* Ra3Sc2AmO9 in P-3m1, no. 164: r²SCAN mean Bader charge (Ra) 1.61 e, mean Bader charge (Sc) 2.07 e, mean Bader charge (Am) 2.47 e, mean Bader charge (O) -1.27 e
* Na2BaVSe4 in I-42m, no. 121: r2SCAN+rVV10 mean Bader charge (Na) 0.84 e, mean Bader charge (Ba) 1.48 e, mean Bader charge (V) 1.45 e, mean Bader charge (Se) -1.15 e
* CsLi2TaSe4 in Ama2, no. 40: r2SCAN+rVV10 mean Bader charge (Cs) 0.84 e, mean Bader charge (Li) 0.88 e, mean Bader charge (Ta) 1.77 e, mean Bader charge (Se) -1.09 e
* Cs4Sb2O5 in Cm, no. 8: r2SCAN+rVV10 mean Bader charge (Cs) 0.83 e, mean Bader charge (Sb) 1.68 e, mean Bader charge (O) -1.34 e
* C10H8F3LiN4O in P-1, no. 2: r2SCAN+rVV10 mean Bader charge (Li) 0.91 e, mean Bader charge (C) 0.71 e, mean Bader charge (O) -1.15 e, mean Bader charge (N) -1.27 e, mean Bader charge (H) 0.03 e, mean Bader charge (F) -0.68 e
* BaRhGe in P4/nmm: r2SCAN+rVV10 mean Bader charge (Ba) 0.99 e, mean Bader charge (Rh) -0.60 e, mean Bader charge (Ge) -0.39 e
* ScPtAg in Cmcm, no. 63: r²SCAN mean Bader charge (Sc) 1.67 e, mean Bader charge (Pt) -1.39 e, mean Bader charge (Ag) -0.27 e
* KZnSbSe3 in P21/m: r2SCAN+rVV10 mean Bader charge (K) 0.82 e, mean Bader charge (Zn) 0.77 e, mean Bader charge (Sb) 1.07 e, mean Bader charge (Se) -0.89 e
* LaWON2 in P21/c, no. 14: r²SCAN mean Bader charge (La) 2.03 e, mean Bader charge (W) 2.45 e, mean Bader charge (O) -1.36 e, mean Bader charge (N) -1.56 e
* CsCoTiSe3 in P21/m, no. 11: r2SCAN+rVV10 mean Bader charge (Cs) 0.79 e, mean Bader charge (Co) 0.49 e, mean Bader charge (Ti) 1.69 e, mean Bader charge (Se) -0.99 e
* CsNiPaSe3 in P21/m, no. 11: r2SCAN+rVV10 mean Bader charge (Cs) 0.79 e, mean Bader charge (Ni) 0.16 e, mean Bader charge (Pa) 2.02 e, mean Bader charge (Se) -0.99 e
* BaCu6As4 in I4/mmm: r²SCAN mean Bader charge (Ba) 1.34 e, mean Bader charge (Cu) 0.24 e, mean Bader charge (As) -0.70 e
* Ni14ZnGa in Amm2, no. 38: r²SCAN mean Bader charge (Ni) -0.04 e, mean Bader charge (Zn) 0.26 e, mean Bader charge (Ga) 0.36 e
* ZrCuInGa in Pmmm, no. 47: r²SCAN mean Bader charge (Zr) 1.32 e, mean Bader charge (Cu) -0.50 e, mean Bader charge (In) -0.21 e, mean Bader charge (Ga) -0.61 e
* Nb2NiS5 in C2/m, no. 12: r²SCAN mean Bader charge (Ni) 0.53 e, mean Bader charge (Nb) 1.76 e, mean Bader charge (S) -0.81 e
* EuNi2 in Fd-3m, no. 227: r²SCAN mean Bader charge (Eu) 1.08 e, mean Bader charge (Ni) -0.54 e
* VRu4Ga3 in I4/mmm, no. 139: r²SCAN mean Bader charge (V) 1.24 e, mean Bader charge (Ru) -0.68 e, mean Bader charge (Ga) 0.49 e
* Cu2AsTeSe2 in Cmc21, no. 36: r²SCAN mean Bader charge (Cu) 0.40 e, mean Bader charge (As) 0.33 e, mean Bader charge (Te) -0.14 e, mean Bader charge (Se) -0.50 e
* CaPtAuGe2 in P4/nmm, no. 129: r²SCAN mean Bader charge (Ca) 1.46 e, mean Bader charge (Pt) -1.28 e, mean Bader charge (Au) -0.69 e, mean Bader charge (Ge) 0.26 e
* NiTeO2 in P1, no. 1: r2SCAN+U mean Bader charge (Ni) 1.17 e, mean Bader charge (Te) 1.28 e, mean Bader charge (O) -1.22 e
* Y2TiSnO7 in Imma: r²SCAN mean Bader charge (Y) 2.28 e, mean Bader charge (Ti) 2.39 e, mean Bader charge (Sn) 2.59 e, mean Bader charge (O) -1.36 e
* BaPd2P2 in P4/mmm, no. 123: r²SCAN mean Bader charge (Ba) 1.39 e, mean Bader charge (Pd) -0.17 e, mean Bader charge (P) -0.52 e
* MgPdCu in Cm, no. 8: r²SCAN mean Bader charge (Mg) 1.58 e, mean Bader charge (Pd) -1.21 e, mean Bader charge (Cu) -0.37 e
* CaTi3Bi4 in Fmmm, no. 69: r²SCAN mean Bader charge (Ca) 1.38 e, mean Bader charge (Ti) 0.94 e, mean Bader charge (Bi) -1.05 e